Computed values

Calculations on HfZrRh2 (#38) with DFT-r2SCAN yield a formation enthalpy of -0.88 eV per atom. With PBE0, we obtain for Ru2TiGe (Fm-3m) a formation enthalpy of -1.03 eV per atom. With HSEsol, we obtain for Cs2InSbCl6 (#225) a formation enthalpy of -1.43 eV per atom. With r2SCAN+rVV10, we obtain for Y3Sb2Se (#71) a formation enthalpy of -1.64 eV per atom. With DFT-r2SCAN, we obtain for Ca4MgAl3 (#57) a formation enthalpy of -0.24 eV per atom. With DFT (LDA), we obtain for Mo2CoNi (#25) (remark: doubtful: it includes the strain energy of another functional's geometry) a formation enthalpy of -0.05 eV per atom. With DFT-r2SCAN, we obtain for V11Co (#71) a formation enthalpy of -0.05 eV per atom. Calculations on Ta5W2C5 (#139) with DFT-r2SCAN yield a formation enthalpy of -0.57 eV per atom. With r2SCAN+rVV10, we obtain for C14H12BrNO4 (#5) a formation enthalpy of -0.29 eV per atom. Calculations on La2MgSnO6 (#14) with DFT-r2SCAN yield a formation enthalpy of -3.06 eV per atom. Calculations on SrAg2Te2 (C2/c) with r2SCAN+D3(BJ)-ATM yield a formation enthalpy of -0.79 eV per atom. With AM05, we obtain for Ti2Pt6B (Fm-3m) (remark: doubtful: it includes the strain energy of another functional's geometry) a formation enthalpy of -0.58 eV per atom.